Simulation summary

Formula	Symmetry	System	Theory	Result
NiPtAl2	P4/mmm	uniaxial strain ε = -1.6% along [001]	GAM	N(E) within ~0.2 eV of EF 0.395 states/eV per atom; mean Fermi speed 7.111 10⁵ m/s; E(ε) − E(0) 0.633 meV per atom; tension-positive uniaxial stress -1.141 GPa
PtCu3Al4	Im-3m	-	WC	N(E) within ~0.2 eV of EF 0.211 states/eV per atom